DFT results

Within r2SCAN+rVV10, Rb$_{2}$TlUTe$_{4}$ (P2/m, monoclinic) is found to have an energy above the convex hull of 42 meV/atom, a cohesive energy of 3.45 eV per atom, a density of states at the Fermi level of 0.46 per eV per atom, a bare linear specific-heat coefficient γ$_{b}$ of 8.64 mJ/(mol K²), a density ρ of 6.00 g/cm3 and a formation energy with SOC of -0.939 eV per atom. rock salt ThC (Fm$\bar{3}$m, cubic) was studied in r2SCAN, harmonic, at constant volume, where its harmonic phonon specific heat C$_{ph}$ at 298 K using the r2SCAN functional equals 45.2 J/(mol K). In the lab, ThC (Fm-3m) shows a heat capacity of 44 J/(mol K) (rock-salt, 298 K). Within r2SCAN meta-GGA, Y5PuS6 (C2/m) is found to have an energy above the convex hull of 0.0 meV/atom, a cohesive energy of 5.73 eV per atom, a density of states at the Fermi level of 0.46 per eV per atom, a bare linear specific-heat coefficient γ$_{b}$ of 13.0 mJ/(mol K²), a density ρ of 5.71 g/cm3 and a formation energy with SOC of -2.250 eV per atom. Hf2VPt (P4/mmm) was studied in PBEsol+DMFT, where its Sommerfeld coefficient equals 17.552 mJ/(mol K²). Hf2Cu4ZnAl (P-3m1) was studied in r2SCAN meta-GGA, where its energy above the convex hull equals 14 meV/atom, its cohesive energy equals 4.46 eV per atom, its density of states at the Fermi level equals 0.35 per eV per atom, its bare linear specific-heat coefficient γ$_{b}$ equals 6.56 mJ/(mol K²), its density ρ equals 9.82 g/cm3 and its formation energy with SOC equals -0.286 eV per atom. Er3CoSi3 (C2/m) was studied in r2SCAN meta-GGA, where its energy above the convex hull equals 2 meV/atom, its density of states at the Fermi level equals 0.56 per eV per atom, its bare linear specific-heat coefficient γ$_{b}$ equals 9.24 mJ/(mol K²), its density ρ equals 8.07 g/cm3 and its net magnetisation without the 4f contribution equals 0.00 μB per formula unit. Within r2SCAN meta-GGA, InB$_{4}$N$_{5}$ (Imm2, orthorhombic) is found to have a lowest optical-branch frequency at the BZ center (negative for an imaginary mode) of 161.4 cm⁻¹, a linear CTE α$_{avg}$ (300 K) of 3.070 ppm/°C, a Grüneisen parameter at 300 K of 1.072, a C$_{p}$(300 K) of 116.6 J/(mol K) and an entropy at 298.15 K of 74.67 J/(mol K). CoNi$_{14}$Pt (Amm2, orthorhombic) was studied in r2SCAN meta-GGA, where its energy above the convex hull equals 29 meV/atom, its cohesive energy equals 4.72 eV per atom, its density of states at the Fermi level equals 1.11 per eV per atom, its bare linear specific-heat coefficient γ$_{b}$ equals 41.9 mJ/(mol K²), its density ρ equals 10.21 g/cm3 and its formation energy with SOC equals 0.003 eV per atom. Sc15Si9C (P63mc) was studied in r2SCAN meta-GGA, where its energy above the convex hull equals 0.0 meV/atom, its cohesive energy equals 5.23 eV per atom, its density of states at the Fermi level equals 0.57 per eV per atom, its bare linear specific-heat coefficient γ$_{b}$ equals 33.5 mJ/(mol K²) and its density ρ equals 3.29 g/cm3. KRuO$_{3}$ (R$\bar{3}$, rhombohedral) ((0001) in-plane biaxial strain of +3%) was studied in PBEsol+DMFT, where its Sommerfeld coefficient equals 4.930 mJ/(mol K²). The (100) surface plane of YTi$_{2}$Al$_{4}$ (I4/mmm, tetragonal) (6.8 Å thick) was studied in PBEsol+DMFT, where its Sommerfeld coefficient equals 22.295 mJ/(mol K²). α-cristobalite SiO2 (P41212) was studied in r2SCAN meta-GGA, where its phonon entropy at 50 K equals 3.9 J/(mol K), its phonon entropy at 100 K equals 11.1 J/(mol K), its phonon entropy at 200 K equals 27.6 J/(mol K), its phonon entropy at 298 K equals 42.9 J/(mol K), its phonon entropy at 600 K equals 80.4 J/(mol K) and its phonon entropy at 1000 K equals 114.3 J/(mol K). In the lab, it shows a standard entropy of 43.4 J/(mol K) (α-cristobalite, 298 K).